crystal; space group; case; functional; remark; formation energy with the Fermi level at midgap [eV]
CuAu-type In0.5Ga0.5P; -; Si replacing Ga (SiGa), optimal growth conditions for forming the defect; r2SCAN with HSE06 band edges; -; 0.17
orthorhombic CoSbS3; No. 62; interstitial H atom (H_{i}), optimal growth conditions for forming the defect; r2SCAN with HSE06 band edges; -; 0.94
m-ZrO2; -; interstitial Co atom (Co_{i}), optimal growth conditions for forming the defect; r2SCAN with HSE06 band edges; -; 1.53
anorthite (CaAl2Si2O8); No. 2; B replacing Si (BSi), Wyckoff position 2i (0.4, 0.76, 0.45), at the chemical potential limit that most favours the defect; r2SCAN with HSE06 band edges; further charges may be stable; 0.94
α-TeO2; -; N replacing O (NO), optimal growth conditions for forming the defect; r2SCAN with HSE06 band edges; -; 3.01
chalcopyrite-ordered GaSb0.5As0.5; -; Tb replacing Ga (TbGa), optimal growth conditions for forming the defect; r2SCAN+rVV10 with HSE06 band edges; -; 2.38
BaMg2Sb2; P-3m1; interstitial Ba, in the growth that favours it most; r2SCAN+rVV10 with HSE06 band edges; further charges may be stable; 1.63
orthorhombic MgGeN2; -; N interstitial (N_{i}), optimal growth conditions for forming the defect; r2SCAN with HSE06 band edges; -; 5.07
Ca2Pb; Pnma; B on Pb's site, in the growth that favours it most; r2SCAN with HSE06 band edges; -; 1.83
low-temperature monoclinic BiPO4; -; F replacing O (FO), at (0.41, 0.2, 0.12), Wyckoff 4e, for the growth condition that minimizes the defect's E_f; r2SCAN with HSE06 band edges; further charges may be stable; -0.25
tetragonal Pr2O2Te; No. 139; Mg replacing Pr (MgPr), optimal growth conditions for forming the defect; r2SCAN with HSE06 band edges; further charges may be stable; 0.75
chalcopyrite AgGaS2; -; Eu replacing Ag (EuAg), optimal growth conditions for forming the defect; r2SCAN with HSE06 band edges; further charges may be stable; 1.19
triclinic Sb2S6O21; No. 2; interstitial H atom (H_{i}), optimal growth conditions for forming the defect; r2SCAN+rVV10 with HSE06 band edges; -; 0.99
Cd2Sn2AsP3; C2; interstitial H, in the growth that favours it most; r2SCAN+rVV10 with HSE06 band edges; -; 1.17
alpha-NaFeO2-type SrHfN2; R-3m; Sr on Hf's site, in the growth that favours it most; r2SCAN with HSE06 band edges; -; 3.20
tetragonal ordered CdGe0.5Si0.5P2; No. 82; As replacing Si (AsSi), optimal growth conditions for forming the defect; r2SCAN with HSE06 band edges; -; 1.30
hexagonal AgAuIn2O4; No. 187; antisite Ag on the Au sublattice (AgAu), chemical potentials set by the host's decomposition products; r2SCAN with HSE06 band edges; Its formation energy is below zero at every Fermi level, so either the crystal takes up this defect in bulk, or a competing phase that would limit it isn't listed; -0.31
cubic K4GeSe4; No. 218; Cr replacing Ge (CrGe), Wyckoff site 2a, (x, y, z) = (0, 0, 0), atomic chemical potentials minimizing the defect formation energy; r2SCAN+rVV10 with HSE06 band edges; -; 0.03
rhombohedral ordered Cd0.5Zn0.5Se; No. 160; antisite Se on the Zn sublattice (SeZn), optimal growth conditions for forming the defect; r2SCAN+rVV10 with HSE06 band edges; -; 1.49
double perovskite Ba2DySbO6; -; interstitial H atom (H_{i}), optimal growth conditions for forming the defect; r2SCAN with HSE06 band edges; -; 1.52
Bi4Ti3O12; Pc; Ti vacancy, site 2a at 0.58 0.25 0.36, in the growth that favours it most; r2SCAN with HSE06 band edges; -; 1.65
orthorhombic Ca3AlP3; No. 62; P interstitial (P_{i}), optimal growth conditions for forming the defect; r2SCAN with HSE06 band edges; further charges may be stable; 1.82
rutile MgF2; P42/mnm; Sc on Mg's site, in the growth that favours it most; r2SCAN with HSE06 band edges; -; -1.82
tetragonal Sr3Te2S; No. 139; La replacing Sr (LaSr), at (0, 0, 0.34), Wyckoff 4e, for the growth condition that minimizes the defect's E_f; r2SCAN+rVV10 with HSE06 band edges; further charges may be stable; -0.43